First-principles data

## BaLaO2 (P-6m2, no. 187)
r2SCAN results
unit cell volume: 75.52 Å³
number of atoms in the cell: 4

## Cu3O4Sr (Cmmm, no. 65)
r2SCAN results
unit cell volume: 212.5 Å³
number of formula units Z: 2

## CGeNb2 MAX phase (P63/mmc, no. 194)
PBE results
unit cell volume (8 atoms): 115.8 Å³

## C6H16Al2Cl4N2 (P-1, no. 2)
r2SCAN+D3(BJ) results
unit cell volume: 335.2 Å³
number of atoms in the cell: 30

## V2Se5 (C2/c)
PBEsol results
unit cell volume: 567.6 Å³
number of formula units Z: 4

## La3Ni2Sn7 (Cmmm, no. 65)
SevenNet-0 (machine-learned potential) results
unit cell volume (Z = 2): 601.4 Å³
volume per atom: 25.06 Å³

## LiNbRhGa (F-43m)
PET-OMat-S (machine-learned potential) results
unit cell volume (Z = 4): 231.8 Å³

## Li3PS4 (I-42m)
LDA results
unit cell volume (Z = 2): 296.0 Å³
volume per atom: 18.50 Å³